{"compound": "MnInCrSe3", "space_group": "Cmcm", "method": "r²SCAN", "Cv(50 K) [J/(mol K)]": 61.8, "Cv(100 K) [J/(mol K)]": 108.6, "Cv(200 K) [J/(mol K)]": 136.2, "Cv(298 K) [J/(mol K)]": 143.4, "Cv(600 K) [J/(mol K)]": 148.2, "Cv(1000 K) [J/(mol K)]": 148.8}
{"compound": "Sc2InS", "space_group": "P63/mmc", "method": "r²SCAN, harmonic, at constant volume", "CV(298 K) from r2SCAN harmonic phonons [J/(mol K)]": 90.8}